1. trigonal Sn2ZrBa3O9 [#164]: PBEsol heat of formation -2.68 eV/atom
2. orthorhombic TaCs3Se2Po2 [#42]: r²SCAN+rVV10 heat of formation -1.05 eV/atom
3. monoclinic CoP4O12 [#15]: r²SCAN+U heat of formation -2.02 eV/atom
4. tetragonal In2LiSbTe2 [#119]: TM heat of formation -0.40 eV/atom
5. tetragonal Rh4VNb2LiSb3Te [#111]: r2SCAN heat of formation -0.61 eV/atom
6. orthorhombic SnCrF7 [#67]: r²SCAN+U+rVV10 heat of formation -2.79 eV/atom
7. α-CsCl [#221]: r2SCAN heat of formation -2.24 eV/atom [observed: formation enthalpy = -432.9 kJ/mol (B2, 298 K)]
8. rhombohedral ScMg2SbO6 [#146]: r2SCAN heat of formation -2.75 eV/atom
9. monoclinic Sr2RbSbCl8 [#10]: r²SCAN+rVV10 heat of formation -2.13 eV/atom
10. rhombohedral VAg3Sc3Te8 [#166]: PET-OMat-S (machine-learned potential) heat of formation -0.61 eV/atom
11. A-La2O3: BEEF-vdW heat of formation -3.52 eV/atom [observed: formation enthalpy = -1793.7 kJ/mol (A-type hexagonal)]
12. cubic InRhRuHf [#215]: r²SCAN-L (remark: doubtful: it includes the strain energy of another functional's geometry) heat of formation -0.69 eV/atom